formula; symmetry; functional; result
Y2CTe; R-3m; r2SCAN; band center ε_5p − EF of occupied Te states -3.06 eV
AlNb2Te4; P2_1/c; r2SCAN+rVV10; band center ε_5p − EF of occupied Te states -2.80 eV
La4SbTeS2; Imma; r2SCAN+rVV10; band center ε_3p − EF of occupied S states -4.63 eV
YbS2Cl2; P-1; r2SCAN+rVV10; band center ε_3p − EF of occupied Cl states -4.65 eV